Calculated properties

CsLi2BiI6 (space group R-3); r²SCAN+rVV10; electron effective mass 2.60 m_e
barium orthothiophosphate (Ba3P2S8) (space group R-3m); DFT (PBEsol); electron effective mass 0.36 m_e
LaAu2GaO4 (space group C2/m); DFT (PBEsol); electron effective mass 0.30 m_e
CsTlRe2O8 (space group P-3m1); r²SCAN+rVV10; electron effective mass 2.60 m_e
KZnP (space group P-6m2); r²SCAN+rVV10; electron effective mass 0.56 m_e
La2GeI2 (space group R-3m), two-dimensional crystal, 2 ML; HISS; electron effective mass 0.27 m_e
LuScH2ClI3 (space group P3m1); r²SCAN+D3(BJ); electron effective mass 3.08 m_e
B5AlN4P2 (space group R3); DFT (PBEsol); electron effective mass 0.79 m_e
Na3InCl6 (space group R-3); TASK; electron effective mass 1.55 m_e
C12H12N2Te2 (space group P-1), 2 GPa; HSE06+D3(BJ); electron effective mass 0.86 m_e
C12H14CuF3O2 (space group P-1); r²SCAN+rVV10; electron effective mass 6.20 m_e
Ca2Mg3H10 (space group C2/m); r2SCAN meta-GGA; electron effective mass 0.81 m_e
Tl2BrF3 (space group C2/m); r²SCAN+rVV10; electron effective mass 0.65 m_e
Li3Tl3PdO8 (space group R-3m); r2SCAN meta-GGA; electron effective mass 0.46 m_e
C10H11NO8Zn (space group P21); r²SCAN+rVV10; electron effective mass 2.40 m_e
Y4Te3S4 (space group C2/m); r²SCAN+rVV10; electron effective mass 0.41 m_e